{"formula": "K2Ag2TiSe4", "sg": "C222, No. 21", "xc": "HSE06+BSE", "E_b (lowest direct exciton) [eV]": 0.441}